formula & method & remark & result \\
\hline
cubic BaS(100) on rhombohedral Y6WO12(11-20) & r2SCAN+rVV10 with HSE06 band edges & - & valence offset (film less substrate) 1.02 eV; conduction offset (film less substrate) -0.327 eV \\
SiO2(110) (I-42d) on orthorhombic SiSe2(110) & r2SCAN+rVV10 with HSE06 band edges & - & valence offset (film less substrate) -4.52 eV; conduction offset (film less substrate) 0.654 eV \\
zircon-type YVO4(110) on cubic ScN(100) & r2SCAN+rVV10 with HSE06 band edges & - & valence offset (film less substrate) -3.97 eV; conduction offset (film less substrate) -0.44 eV \\
hexagonal MoTe2(0001) on orthorhombic LaYO3(110) & r2SCAN+rVV10 with HSE06 band edges & - & valence offset (film less substrate) 0.995 eV; conduction offset (film less substrate) -4.15 eV \\
γ-Mg2GeO4(110) on cuprite Cu2O(110), fit 2 & r2SCAN+rVV10 with HSE06 band edges & - & valence offset (film less substrate) -2.41 eV; conduction offset (film less substrate) 0.884 eV \\
P42/mnm ZnF2(100) on Fd-3m Si(100), fit 3 & r2SCAN+rVV10 with HSE06 band edges & - & valence offset (film less substrate) -5.16 eV; conduction offset (film less substrate) -0.118 eV \\
cubic ZnS(110) on cubic Mg2Ge(111), fit 3 & r2SCAN+rVV10 with HSE06 band edges & - & valence offset (film less substrate) -1.92 eV; conduction offset (film less substrate) 1.06 eV \\
sulvanite-type Cu3VSe4(110) on tetragonal SnO2(100) & r2SCAN+rVV10 with HSE06 band edges & - & valence offset (film less substrate) 2.84 eV; conduction offset (film less substrate) 1.69 eV \\
P63/mmc BN(0001) on P213 FeSi(110) & r2SCAN+rVV10 with HSE06 band edges & - & valence offset (film less substrate) -1.30 eV; conduction offset (film less substrate) 2.76 eV \\
rhombohedral RbTmS2(10-14) on trigonal SiO2(10-10) & r2SCAN+rVV10 with HSE06 band edges & 4f levels left out & valence offset (film less substrate) 4.47 eV; conduction offset (film less substrate) -0.209 eV \\
monoclinic HgCdO2(100) on orthorhombic ScAlN2(010) [wurtzite (10-10)] & r2SCAN+rVV10 with HSE06 band edges & - & valence offset (film less substrate) -1.08 eV; conduction offset (film less substrate) -3.44 eV \\
P213 RuGe(100) on Fmmm Cs2P3(001) & r2SCAN+rVV10 with HSE06 band edges & - & valence offset (film less substrate) -0.11 eV; conduction offset (film less substrate) -0.95 eV \\
cubic SrF2(111) on SiO2(001) (I-42d) & r2SCAN+rVV10 with HSE06 band edges & - & valence offset (film less substrate) -0.228 eV; conduction offset (film less substrate) 1.02 eV \\
monoclinic Bi2In4S9(001) on orthorhombic Sc2Se3(001) & r2SCAN+rVV10 with HSE06 band edges & - & valence offset (film less substrate) -0.73 eV \\
rhombohedral LaCuO2(01-12) on hexagonal CdSe(10-10) & r2SCAN+rVV10 with HSE06 band edges & - & valence offset (film less substrate) -0.179 eV; conduction offset (film less substrate) 2.18 eV \\
tetragonal Ca2ZnN2(110) on scheelite-type CaWO4(101) & r2SCAN+rVV10 with HSE06 band edges & - & valence offset (film less substrate) 4.00 eV; conduction offset (film less substrate) 0.0202 eV \\